Calculated properties

Compound & Symmetry & Method & Remark & Result \\
\hline
Tb4Ni5Ga3 & Pm & PBE & - & volume of the conventional unit cell (Z = 1) 213.6 Å³; volume per atom 17.80 Å³ \\
K$_2$TlGaSe$_6$ & Cm & MS1 & - & volume of the conventional unit cell (20 atoms) 613.4 Å³; volume per atom 30.67 Å³ \\
Te3SeO12 & P4/m & PBEsol & - & volume of the conventional unit cell 198.9 Å³; number of formula units Z 1 \\
Ba$_2$SbVO$_6$ & Pm & PET-OMat-S (machine-learned potential) & doubtful: it relaxed to a cell whose proportions differ from the given one's by over 8% & volume of the conventional unit cell 183.8 Å³; number of atoms in the cell 10; volume per atom 18.38 Å³ \\
GdBi & Fm-3m & r2SCAN+rVV10 & - & volume of the conventional unit cell 255.4 Å³; number of formula units Z 4 \\
RuCu8 & I4/mmm & GFN1-xTB (tight binding) & - & volume of the conventional unit cell (Z = 2) 251.7 Å³ \\
AlSe & I4/mmm & PET-OMat-S (machine-learned potential) & - & volume of the conventional unit cell (8 atoms) 163.1 Å³; volume per atom 20.39 Å³ \\
SrSbO$_3$ & P2$_1$/c & HSE06 & - & volume of the conventional unit cell 285.0 Å³; number of atoms in the cell 20 \\
Ag$_2$HgSiSe$_2$Te$_2$ & C2 & PBEsol & - & volume of the conventional unit cell 446.0 Å³; number of formula units Z 2 \\
RuCu & P4/mmm & MACE-MPA-0 (machine-learned potential) & - & volume of the conventional unit cell 25.98 Å³; number of formula units Z 1 \\
NaCl-type TlBr & - & PET-MAD-S 1.6 (machine-learned potential) & - & volume of the conventional unit cell (Z = 4) 297.7 Å³ \\
rhombohedral BaTiO3 & R3m & WC & - & volume of the conventional unit cell (hexagonal axes, Z = 3) 192.3 Å³ \\
Hf$_3$C$_2$N & P$\bar{3}$m1 & HSE06 & - & volume of the conventional unit cell (6 atoms) 73.28 Å³; volume per atom 12.21 Å³ \\
CdZnGe$_2$P$_4$ & I$\bar{4}$ & r2SCAN & - & volume of the conventional unit cell (16 atoms) 338.6 Å³; volume per atom 21.16 Å³ \\
La2YIn3Te6 & C2/m & PBEsol & - & volume of the conventional unit cell (Z = 2) 818.4 Å³; volume per atom 34.10 Å³ \\
Mn2Co4AlSi & R-3m & r2SCAN & - & volume of the conventional unit cell (hexagonal axes, Z = 3) 266.2 Å³ \\